Calculated properties

Task: estimate the DFT-r2SCAN result for a (10-10)-oriented hexagonal Sc2RuAl3 surface in P63/mmc (Sc2Al-terminated, with 2 Al beneath).
Answer: specific surface energy 1.49 J/m²

Task: estimate the DFT-r2SCAN result for a (010)-oriented orthorhombic LaAs3O9 surface in C2221.
Answer: specific surface energy 0.52 J/m²

Q: What does optB88-vdW give for a (110)-oriented tetragonal YScRuAg surface in P4mm (7.0-Å-thick slab) (remark: doubtful: it includes the strain energy of another functional's geometry)?
A: The specific surface energy is 1.52 J/m².

Q: What does DFT-r2SCAN give for a (101)-oriented tetragonal Sc3Ru2Sn surface in P4/mmm (Ru-terminated, with Sc beneath)?
A: The specific surface energy is 1.80 J/m².

Q: What does r2SCAN+U give for the (12-2) surface of Na5Mn2AlF12 in P21/c?
A: The specific surface energy is 0.56 J/m².

Q: What does DFT-r2SCAN give for a (121)-oriented tetragonal PbGeO4 surface in I41/a?
A: The specific surface energy is 0.86 J/m².

Q: What does r2SCAN+rVV10 give for a (001)-oriented tetragonal Ba2Sb surface in I4/mmm (Ba-terminated, with Sb beneath)?
A: The specific surface energy is 0.45 J/m².

Task: estimate the MACE-MPA-0 (machine-learned potential) result for a (110)-oriented orthorhombic Nb3SiN surface in Cmcm (12.5-Å-thick slab).
Answer: specific surface energy 2.07 J/m²

Q: What does DFT-r2SCAN give for a (001)-oriented tetragonal Zr4NbC4 surface in I4/m?
A: The specific surface energy is 1.71 J/m².

Q: What does DFT-r2SCAN give for a (104)-oriented tetragonal Be13Si3B6C2 surface in P-4m2 (remark: may be polar)?
A: The specific surface energy is 1.40 J/m².

Task: estimate the DFT-r2SCAN result for the (110) surface of Ir4Zn5 in I4/mmm (22.5 Å film).
Answer: specific surface energy 2.38 J/m²

Task: estimate the r2SCAN+rVV10 result for the (110) surface of In4Bi3As in P-43m.
Answer: specific surface energy 0.45 J/m²

Q: What does DFT-r2SCAN give for a (10-1)-oriented monoclinic ordered ZnI2.5Cl0.5 surface in C2?
A: The specific surface energy is 0.14 J/m².

Task: estimate the r2SCAN+rVV10 result for a (110)-oriented orthorhombic Cr2Se2S surface in Pna21.
Answer: specific surface energy 1.01 J/m²

Task: estimate the DFT-r2SCAN result for a (011)-oriented triclinic La8LuSc7SbAsSe12S8Br2 surface in P1.
Answer: specific surface energy 0.66 J/m²

Q: What does r2SCAN+rVV10 give for the (102) surface of HgZnTe2 in I-42d (ending in Te over Hg2Zn2Te2)?
A: The specific surface energy is 0.34 J/m².

Task: estimate the r2SCAN+rVV10 result for a (10-17)-oriented rhombohedral TlPrTe2 surface in R-3m.
Answer: specific surface energy 0.42 J/m²

Q: What does DFT-r2SCAN give for a (11-20)-oriented hexagonal SrGa5 surface in P6/mmm (4.6-Å-thick slab)?
A: The specific surface energy is 0.60 J/m².

Q: What does DFT-r2SCAN give for a (112)-oriented tetragonal Hf4Se surface in I-42d?
A: The specific surface energy is 1.53 J/m².

Q: What does r2SCAN+U give for a (110)-oriented perovskite potassium trifluoronickelate surface (terminated by half a layer of F, with KNiF beneath)?
A: The specific surface energy is 0.82 J/m².

Task: estimate the DFT-r2SCAN result for a (10-10)-oriented trigonal Mg6Sn2Sb surface in P-3m1.
Answer: specific surface energy 0.43 J/m²

Q: What does DFT-r2SCAN give for a (010)-oriented orthorhombic Co2NiPt surface in Cmcm?
A: The specific surface energy is 2.11 J/m².

Q: What does DFT-HSE06 give for the (10-10) surface of HgBi2 in P-3m1 (7.8 Å film) (remark: doubtful: it includes the strain energy of another functional's geometry)?
A: The specific surface energy is 0.37 J/m².

Q: What does DFT-r2SCAN give for a (132)-oriented monoclinic NbW2Mo8 surface in C2/m?
A: The specific surface energy is 3.20 J/m².